Calculated properties

formula; symmetry; system; functional; result
barite (BaSO4); -; vacancy on the O sublattice (VO), 8d site (0.08, 0.03, 0.81), growth conditions most favorable to the defect; r²SCAN with HSE06 band edges; ΔHf (EF = E_VBM + Eg/2) 0.66 eV
Mg2CdSeS2; Cmc21; Ni on Mg's site, in the growth that favours it most; r²SCAN+rVV10 with HSE06 band edges; ΔHf (EF = E_VBM + Eg/2) 0.61 eV
Cr1 F6 Ra1; No. 12; -; r²SCAN+SOC; "MAE density 0.049 MJ/m³; magnetocrystalline energy 0.036 meV per magnetic atom; spin magnetization μ₀M 0.20 T"
Nb2 Ta2 Ti3; No. 12; -; r2SCAN meta-GGA; "ħω_p 3.89 eV; rms Fermi velocity ⟨v_F²⟩^(1/2) 2.91 ×10⁵ m/s; interconnect figure of merit ρλ 10.2 ×10⁻¹⁶ Ω m²; ωp,min 3.01 eV; ħω_p (max) 5.01 eV; ρ × λ (best axis) 6.33 ×10⁻¹⁶ Ω m²"
Co3 O8 Sn1; No. 186; -; r²SCAN+U; "second-order elastic constant C11 282 GPa; second-order elastic constant C12 101 GPa; second-order elastic constant C13 101 GPa; second-order elastic constant C33 207 GPa; second-order elastic constant C44 58.7 GPa"
La2Pd2O5; P42/m; C on O's site, site 8k at 0.2 0.59 0.24; HSE06 hybrid DFT; "E(+1/+2) - E_VBM 1.05 eV; E_CBM - E(+1/+2) 1.82 eV; E(0/+1) - E_VBM 1.17 eV; E_CBM - E(0/+1) 1.70 eV; E(−1/0) - E_VBM 1.91 eV; E_CBM - E(−1/0) 0.96 eV"
Bi1 Cl6 Mn1 Rb1; No. 163; -; r²SCAN+U+rVV10; "hull distance 23 meV per atom; D_calc 3.30 g/cm3; DFT+SOC formation energy -1.519 eV atom⁻¹"
Ir1 S3 Sn1; No. 11; -; r²SCAN+rVV10; "real part of the dielectric function at 633 nm 10; imaginary part of the relative permittivity at 633 nm 16"
Al8 Fe4 Tm1; No. 139; -; r2SCAN meta-GGA; "n(Tm 5d) per atom summed over filled states 2.4; occupied Tm 5d band center relative to the Fermi level -2.63 eV; n(Fe 3d) per atom summed over filled states 6.9; occupied Fe 3d band center relative to the Fermi level -2.28 eV; n(Al 3p) per atom summed over filled states 2.3; occupied Al 3p band center relative to the Fermi level -3.86 eV"
Ga2 Ni1 Zr6; No. 189; at a pressure of 6 GPa; GGA-PBEsol; electronic density of states near the Fermi level (within about 0.2 eV) 1.038 states/eV per atom
Al1 In3 P4; No. 215; Si at the Al position (SiAl), growth conditions giving the lowest defect formation energy; r²SCAN with HSE06 band edges; ΔHf (EF = E_VBM + Eg/2) 0.15 eV
Ag5 H4 Pt2; No. 139; (0 0 1) slab; r²SCAN+D4; work function Φ 4.50 eV
delta′-NbN; P63/mmc; Ba substituting for Nb, 1 in 24; GGA-PBEsol; electronic density of states near the Fermi level (within about 0.4 eV) 0.253 states/eV per atom
CaSnS2; P21/c; 119Sn Mössbauer spectrum; r2SCAN meta-GGA; "isomer shift at Sn nuclei (CaSnO3 or SnO2 standard) 3.35 mm/s; quadrupolar splitting for Sn 0.94 mm/s; Sn-site Vzz -11.3 ×10²¹ V/m²; asymmetry parameter η of the Sn EFG tensor 0.12"
In1 Ni6 V1; No. 123; neutral N interstitial (N_i), 32-site supercell; r²SCAN+rVV10; electronic density of states near the Fermi level (within about 0.4 eV) 0.679 states/eV per atom
In1 Sr1 Zn1; No. 62; -; r2SCAN meta-GGA; "Sr 4d PDOS at EF (states/eV/Sr atom) 0.63; Zn 3d PDOS at EF (states/eV/Zn atom) 0.011; In 5s PDOS at EF (states/eV/In atom) 0.030; In 5p PDOS at EF (states/eV/In atom) 0.83"
Ba4 O12 Ti1 Zr3; No. 123; O 1s level, reference: IrO2, in space group 136; r2SCAN meta-GGA; "binding energy with respect to the top of the valence band 527.58 eV; XPS chemical shift -2.42 eV; initial-state contribution to the core-level shift -3.74 eV; final-state relaxation component of ΔBE 1.32 eV"
C4H16ClN8NpO6; C2/c; -; r²SCAN+rVV10; on-site magnetic moment m_Np 1.55 μ_B
Ge1 Ni4 Si3; No. 6; -; r2SCAN meta-GGA; "spectral reflectance R(λ) at 450 nm 48 %; spectral reflectance R(λ) at 550 nm 53 %; spectral reflectance R(λ) at 633 nm 51 %; spectral reflectance R(λ) at 650 nm 50 %"
Bi1 F4 Tl1; No. 11; -; r2SCAN meta-GGA; volume per atom 16.3 A^3/atom
Ni8 Pt1 Rh6; No. 2; -; r2SCAN meta-GGA; "Ni 3d PDOS at EF (states/eV/Ni atom) 1.00; Rh 4d PDOS at EF (states/eV/Rh atom) 0.94; Pt 5d PDOS at EF (states/eV/Pt atom) 0.62"
YPaOs; Pnma; -; r2SCAN meta-GGA; incompressibility 107 GPa
Be4 C6 K6 O19; No. 148; -; r2SCAN meta-GGA; "second-order elastic constant C11 48.1 GPa; second-order elastic constant C12 20.5 GPa; second-order elastic constant C13 25.6 GPa; second-order elastic constant C33 42.3 GPa; second-order elastic constant C44 11.6 GPa; second-order elastic constant C14 -3.1 GPa"
As7 La2 Ru12; No. 174; -; r2SCAN meta-GGA; "n(La 5d) per atom summed over filled states 2.3; occupied La 5d band center relative to the Fermi level -2.79 eV; n(La 4f) per atom summed over filled states 0.2; occupied La 4f band center relative to the Fermi level -1.67 eV; n(Ru 4d) per atom summed over filled states 7.3; occupied Ru 4d band center relative to the Fermi level -2.39 eV"
Cs8 O6 Pa1; No. 148; -; r²SCAN+rVV10; "exfoliation energy per unit area 15.4 meV Å⁻²; exfoliation energy 46 meV per atom; density of states D(EF) of the free-standing layer 0.25 per eV per atom; monolayer work function 2.44 eV; layer thickness d (between outermost atomic centres) 5.95 Å"
O6 Pt2 Ti1; No. 60; -; r2SCAN meta-GGA; incompressibility 239 GPa
N2 Sn1 Sr1; No. 166; carriers: electrons; a thermal average over PBEsol's bands (fitted to HSE06's); electron conductivity effective mass (HSE06) 0.186 mₑ
C4H4O4Pb; No. 14; -; r²SCAN+rVV10; "layer thickness d (between outermost atomic centres) 9.01 Å; interlayer d-spacing of the bulk 9.16 Å; distance of closest approach between atoms of different layers 2.38 Å"
Ce3 N1 O1 Se2; No. 12; -; r2SCAN meta-GGA; "⟨V_Bader⟩(Ce) 20.4 Å³; ⟨V_Bader⟩(O) 14.6 Å³; ⟨V_Bader⟩(N) 16.0 Å³; ⟨V_Bader⟩(Se) 33.8 Å³"
CaMg2CrN4; Pmn21; holes; HSE06+SOC; "S (300 K, doping 1e+18 cm⁻³) 701 μV K⁻¹; S (300 K, doping 1e+19 cm⁻³) 503 μV K⁻¹; S (300 K, doping 1e+20 cm⁻³) 306 μV K⁻¹; S (300 K, doping 1e+21 cm⁻³) 125 μV K⁻¹"
Hf1 O4 Zr1; No. 7; Ga at the Hf position paired with La at the Hf position (GaHf–LaHf), ordered alloy; r2SCAN meta-GGA; pair binding energy for Ga_Hf[−1] + La_Hf[−1] -> (Ga_Hf-La_Hf)[−2] (positive means attraction) 0.15 eV
Ir1 Pt1 V1 W1; No. 47; -; PET-OMat-S (machine-learned potential); ΔHf -0.40 eV atom⁻¹